DFT results

Formula  Space group  Method  Result
SrIr  R-3m  r2SCAN+rVV10  Fermi-level density of states g(E_F) in the presence of SOC 0.77 per eV per atom
OsBi₂O₆  P1̄  DFT-r2SCAN  Fermi-level density of states g(E_F) in the presence of SOC 0.25 per eV per atom
ThAc₄P₅  I4/m  r2SCAN+rVV10  Fermi-level density of states g(E_F) in the presence of SOC 0.23 per eV per atom
Sn₂CuRhLa  P4/nmm  DFT-r2SCAN  Fermi-level density of states g(E_F) in the presence of SOC 0.49 per eV per atom
Sn₂Ga₃IrLa₃  P6̄2m  DFT-r2SCAN  Fermi-level density of states g(E_F) in the presence of SOC 0.39 per eV per atom
CrHfB₂  Amm2  DFT-r2SCAN  Fermi-level density of states g(E_F) in the presence of SOC 0.07 per eV per atom; binding energy per atom relative to free atoms (SOC included) 6.05 eV/atom
RhAcBr  R3̄m  r2SCAN+rVV10  Fermi-level density of states g(E_F) in the presence of SOC 0.23 per eV per atom
SnGaRh₂Ca  P4/nmm  DFT-r2SCAN  Fermi-level density of states g(E_F) in the presence of SOC 0.50 per eV per atom
GaPt₄Ti₅  P4/mmm  DFT-r2SCAN  Fermi-level density of states g(E_F) in the presence of SOC 0.54 per eV per atom
WV₃Nb₂  R3̄m  DFT-r2SCAN  Fermi-level density of states g(E_F) in the presence of SOC 0.37 per eV per atom; binding energy per atom relative to free atoms (SOC included) 5.79 eV/atom
tetrahedrite Cu₁₂Sb₄S₁₃  -  DFT-r2SCAN  Fermi-level density of states g(E_F) in the presence of SOC 0.62 per eV per atom
CuIrCa₂  Amm2  DFT-r2SCAN  Fermi-level density of states g(E_F) in the presence of SOC 0.36 per eV per atom; binding energy per atom relative to free atoms (SOC included) 3.84 eV/atom
SnCuCa₂  P4/mmm  DFT-r2SCAN  Fermi-level density of states g(E_F) in the presence of SOC 0.44 per eV per atom
Sr3Sn2Bi4  C2/c  r2SCAN+rVV10  Fermi-level density of states g(E_F) in the presence of SOC 0.09 per eV per atom
AuCu3-type Sn₃Th  Pm3̄m  DFT-r2SCAN  Fermi-level density of states g(E_F) in the presence of SOC 0.70 per eV per atom
Pt₂RhCr  I4̄m2  DFT-r2SCAN  Fermi-level density of states g(E_F) in the presence of SOC 1.03 per eV per atom; binding energy per atom relative to free atoms (SOC included) 5.01 eV/atom
NbTa₄Hf  P3̄m1  DFT-r2SCAN  Fermi-level density of states g(E_F) in the presence of SOC 1.38 per eV per atom; binding energy per atom relative to free atoms (SOC included) 7.00 eV/atom
Ga₂LaSb  P4/mmm  DFT-r2SCAN  Fermi-level density of states g(E_F) in the presence of SOC 0.34 per eV per atom
Ru₂TaSc  Pmma  DFT-r2SCAN  Fermi-level density of states g(E_F) in the presence of SOC 0.22 per eV per atom; binding energy per atom relative to free atoms (SOC included) 6.59 eV/atom
ReAcH₉  P6₃/mmc  DFT-r2SCAN  Fermi-level density of states g(E_F) in the presence of SOC 0.14 per eV per atom
ordered Hf₀.₂₅Ti₀.₇₅N  Cmmm  DFT-r2SCAN  Fermi-level density of states g(E_F) in the presence of SOC 0.41 per eV per atom; binding energy per atom relative to free atoms (SOC included) 6.79 eV/atom
Al₇Ta₈  P4₂/mnm  DFT-r2SCAN  Fermi-level density of states g(E_F) in the presence of SOC 0.57 per eV per atom; binding energy per atom relative to free atoms (SOC included) 5.93 eV/atom
Pt₅Ni  P6̄2m  DFT-r2SCAN  Fermi-level density of states g(E_F) in the presence of SOC 1.21 per eV per atom; binding energy per atom relative to free atoms (SOC included) 5.02 eV/atom
PtPd₆Mo₂  C2/m  DFT-r2SCAN  Fermi-level density of states g(E_F) in the presence of SOC 0.87 per eV per atom